Computed values

* Ni$_3$GeSi$_2$ [Pmmn, no. 59]: MACE-MPA-0 (machine-learned potential) volume of the unit cell 145.2 Å³, number of formula units Z 2
* Rb2AuPuO6 [I4/mmm]: r2SCAN meta-GGA unit cell volume (20 atoms) 326.6 Å³
* Ta$_2$RuTe$_4$ [P-1, no. 2]: r²SCAN+rVV10 cell volume V 367.5 Å³, number of formula units Z 2
* Cs$_3$AuS [P6$_3$/mmc, no. 194]: SevenNet-l3i5 (machine-learned potential) (remark: doubtful: it relaxed to a cell whose proportions differ from the given one's by over 8%) cell volume V (Z = 2) 540.4 Å³
* Sc2HfMn [P4/mmm]: MACE-MPA-0 (machine-learned potential) cell volume V 81.16 Å³, number of atoms in the cell 4, volume per atom 20.29 Å³
* orthorhombic Li2BaSnSe4 [No. 40]: HSE06+D3 volume of the unit cell (32 atoms) 838.4 Å³, volume per atom 26.20 Å³
* FeCoPdNi [Pmmm, no. 47]: SevenNet-0 (machine-learned potential) unit-cell volume (Z = 1) 49.10 Å³, volume per atom 12.28 Å³
* Li$_3$MnCr$_2$S$_6$ [C2/m, no. 12]: r2SCAN meta-GGA volume of the unit cell 385.7 Å³, number of formula units Z 2
* LiFeI$_4$ [I-4, no. 82]: HSE06 hybrid DFT (remark: not the ground state) unit cell volume 518.5 Å³, number of formula units Z 2
* Er$_2$OsIr [P4/mmm, no. 123]: r2SCAN meta-GGA conventional cell volume 76.00 Å³, number of formula units Z 1
* K$_2$AgNiF$_6$ [Fm-3m, no. 225]: DFT (PBE) cell volume (Z = 4) 605.1 Å³
* Ti$_2$ZnSi [Pmmm, no. 47]: DFT (PBE) cell volume (4 atoms) 59.73 Å³, volume per atom 14.93 Å³
* tetragonal CeCo2P2 [No. 139]: DFT (PBEsol) unit cell volume 138.4 Å³, number of formula units Z 2
* anti-CdI2-type Ti2O [P-3m1]: DFT (PBEsol) cell volume (3 atoms) 35.67 Å³
* CaZnSi$_3$ [I4mm, no. 107]: WC unit cell volume (10 atoms) 182.2 Å³
* Cd$_4$Zn$_4$S$_7$Se [P3m1, no. 156]: r2SCAN meta-GGA unit cell volume (16 atoms) 364.0 Å³, volume per atom 22.75 Å³